{"compound": "tetragonal HfNBr", "space_group": "P4/nmm, no. 129", "method": "rVV10+U", "volume of the unit cell (6 atoms) [Å³]": 117.5}